First-principles data

MgPd6Sn (P4/mmm)
functional: DFT-r2SCAN
formation energy from the elements: -0.48 eV per atom

Sc$_{2}$Fe$_{3}$Si (R$\bar{3}$m, rhombohedral)
functional: DFT-r2SCAN
DOS at the Fermi level: 0.55 per eV per atom

amorphous Si39Ge28S33
functional: r2SCAN with HSE06's shift
remark: a learned potential made the glass
optical constant n at 1550 nm: 3.202

SrFeRuO$_{6}$ (P312, trigonal), calculated at 300 K
functional: r2SCAN+U
a-axis lattice thermal conductivity: 8.9 W/m-K
b-direction phonon thermal conductivity k$_{ph}$: 8.9 W/m-K
c-axis phonon thermal conductivity k$_{ph}$: 4.3 W/m-K

C$_{14}$H$_{14}$CoN$_{2}$O$_{4}$ (P$\bar{1}$, triclinic)
functional: r2SCAN+rVV10
mean Bader basin volume V$_{Bader}$ of N: 12.8 Å3
mean Bader basin volume V$_{Bader}$ of H: 6.4 Å3
mean Bader basin volume V$_{Bader}$ of Co: 9.6 Å3
mean Bader basin volume V$_{Bader}$ of C: 9.7 Å3
mean Bader basin volume V$_{Bader}$ of O: 15.8 Å3

CuMn$_{3}$Sn$_{2}$S$_{8}$ (R3m, rhombohedral), calculated at 300 K
functional: DFT-r2SCAN
remark: metallic, and in good metals electrons carry most of the heat; the lattice part leaves out scattering by electrons, so may be too high
grain-interior phonon thermal conductivity parallel to a at 100 nm grain size: 2.0 W/m-K
b-axis κ$_{ph}$ within one 100 nm crystallite: 2.0 W/m-K
grain-interior phonon thermal conductivity parallel to c at 100 nm grain size: 2.2 W/m-K

Na3IrCl7 (Cm)
functional: r2SCAN+rVV10
mean atoms-in-molecules (AIM) charge on Na: 0.89 e
mean atoms-in-molecules (AIM) charge on Ir: 1.25 e
mean atoms-in-molecules (AIM) charge on Cl: -0.56 e

orthorhombic BeSiN$_{2}$ (Pna2$_{1}$, orthorhombic)
functional: DFT-HSE06
computed min. direct gap: 6.68 eV

ordered AgGa$_{0.75}$Al$_{0.25}$ (C2/m, monoclinic)
functional: DFT-r2SCAN
nearest-neighbour bond length d(Ag–Ga): 2.75 angstrom
nearest-neighbour bond length d(Ag–Al): 2.77 angstrom

Mg$_{2}$SiSe$_{4}$ (I$\bar{4}$2m, tetragonal), calculated at 600 K
functional: r2SCAN+rVV10
upper cut-off frequency enclosing 50% of the integrated spectral thermal conductivity κ(ω) for 100 nm grains: 44 cm^-1
upper cut-off frequency enclosing 90% of the integrated spectral thermal conductivity κ(ω) for 100 nm grains: 131 cm^-1

amorphous Ag10Se90
functional: r2SCAN+rVV10
remark: a learned potential made the glass
mass density (ρ): 4.84 g/cm^3

GaAlBP$_{3}$ (Cm, monoclinic)
functional: MS0
remark: doubtful
effective mass of electrons: 0.37 mₑ

Y$_{4}$CuAl$_{12}$ (Im$\bar{3}$m, cubic)
functional: DFT-r2SCAN
remark: metallic, and in good metals electrons carry most of the heat
B/G: 1.36
longitudinal speed of sound: 6.52 km/s
transverse sound velocity: 3.98 km/s
Debye velocity: 4.39 km/s
Debye temperature θ$_{D}$: 493 K
minimum lattice thermal conductivity: 1.1 W/m-K

Sr3ZnCoO6 (C2/c), at 300 K
functional: r2SCAN+U
frequency at which the normalised accumulated lattice thermal conductivity reaches 50%: 64 cm^-1
frequency at which the normalised accumulated lattice thermal conductivity reaches 90%: 177 cm^-1

SrCu$_{2}$ZnGa (Imm2, orthorhombic)
functional: DFT-r2SCAN
formation energy from the elements: -0.19 eV per atom

ordered Sr$_{0.25}$Ca$_{0.75}$Ag$_{2}$ (R3m, rhombohedral)
functional: DFT-r2SCAN
strontium electric field gradient (V$_{zz}$): -0.04 ×10²¹ V/m²

alpha-PbNi(SeO$_{3}$)$_{2}$
functional: DFT-HSE06
computed electronic band gap: 4.52 eV

LuMnGa (Pnma, orthorhombic)
functional: DFT-r2SCAN
calculated density: 8.60 g/cm^3
energy relative to the most stable decomposition products: 17 meV per atom
cohesive energy of the solid: 3.94 eV per atom
N(E$_{F}$): 0.34 per eV per atom

NH$_{4}$N$_{5}$ (Pcca, orthorhombic)
functional: r2SCAN+rVV10
pressure coefficient of the band gap dE_g/dP: 98.9 meV/GPa
computed volume deformation potential of the band gap a$_{V}$: -1.86 eV
bulk modulus B: 18.8 GPa

K3Cd2PdF9 (P-3m1)
functional: DFT-r2SCAN
hull distance: 36 meV per atom
cohesive energy of the solid: 3.59 eV per atom
calculated density: 4.16 g/cm^3

Ca$_{10}$V$_{6}$O$_{25}$ (P$\bar{6}$, hexagonal), (10$\bar{1}$1) facet
functional: DFT-r2SCAN
E$_{surf}$: 0.74 J/m²

Ti$_{2}$Mo$_{2}$C$_{3}$N (Cmmm, orthorhombic)
functional: DFT-HSE06
computed electronic band gap: 0.00 eV

Hf$_{4}$CoNi$_{3}$Ge$_{4}$ (I$\bar{4}$2m, tetragonal), (001)-plane biaxial strain: -2%
functional: PET-OMat-S (machine-learned potential)
cell volume per atom: 15.3 Å3/atom

BaCo$_{2}$In$_{9}$ (P6/mmm, hexagonal)
functional: DFT-r2SCAN
remark: metallic, and in good metals electrons carry most of the heat
B/G: 1.74
longitudinal speed of sound: 3.85 km/s
transverse sound velocity: 2.20 km/s
Debye velocity: 2.44 km/s
Debye temperature θ$_{D}$: 254 K
minimum lattice thermal conductivity: 0.56 W/m-K